r2SCAN+rVV10 gives MnSeS (R3m) (at 600 K) a median mean free path of heat-carrying phonons of 33 nm, a median vg (heat carriers) of 2.8 km/s and a median heat-carrier lifetime of 9.4 ps. r²SCAN predicts that ordered Ba0.25Sr0.75ZrO3 (Pm, monoclinic) (at T = 300 K) has a median mean free path of heat-carrying phonons of 12 nm, a median vg (heat carriers) of 3.0 km/s and a median heat-carrier lifetime of 4.2 ps. r²SCAN predicts that SrGa4S7 (Pmn21) (at 300 K) has a median mean free path of heat-carrying phonons of 20 nm, a median vg (heat carriers) of 1.6 km/s and a median heat-carrier lifetime of 11 ps. r²SCAN gives Ba2InOsO6 (Fm-3m) (at 600 K) a median mean free path of heat-carrying phonons of 7.9 nm, a median vg (heat carriers) of 2.9 km/s and a median heat-carrier lifetime of 3.5 ps. r²SCAN gives AsGaO6Sn (P-31c, trigonal) (at T = 300 K) a median mean free path of heat-carrying phonons of 96 nm, a median vg (heat carriers) of 4.0 km/s and a median heat-carrier lifetime of 23 ps. r2SCAN+rVV10 gives AsO5V (P21/c, monoclinic) (at T = 300 K) a median mean free path of heat-carrying phonons of 31 nm, a median vg (heat carriers) of 2.8 km/s and a median heat-carrier lifetime of 9.8 ps. r²SCAN predicts that CoCuS4Sn (Imma, orthorhombic) (at T = 300 K) has a median mean free path of heat-carrying phonons of 130 nm, a median vg (heat carriers) of 2.9 km/s and a median heat-carrier lifetime of 39 ps. r2SCAN+rVV10 predicts that AlCl3 (C2/m) (at 600 K) has a median mean free path of heat-carrying phonons of 13 nm, a median vg (heat carriers) of 2.9 km/s and a median heat-carrier lifetime of 3.9 ps. r2SCAN+rVV10 gives Ba2S5ScY (Cmc21, orthorhombic) (at T = 300 K) a median mean free path of heat-carrying phonons of 30 nm, a median vg (heat carriers) of 2.3 km/s and a median heat-carrier lifetime of 13 ps. r²SCAN gives BaO10Si3Y2 (P21/m, monoclinic) (at T = 300 K) a median mean free path of heat-carrying phonons of 25 nm, a median vg (heat carriers) of 2.7 km/s and a median heat-carrier lifetime of 10 ps. r2SCAN+rVV10 gives CaTe4Y2 (P2/m, monoclinic) (at T = 300 K) a median mean free path of heat-carrying phonons of 26 nm, a median vg (heat carriers) of 1.6 km/s and a median heat-carrier lifetime of 18 ps. r2SCAN+rVV10 predicts that BaGd2Se4 (Pnma) (at 600 K) has a median mean free path of heat-carrying phonons of 12 nm, a median vg (heat carriers) of 1.8 km/s and a median heat-carrier lifetime of 6.2 ps.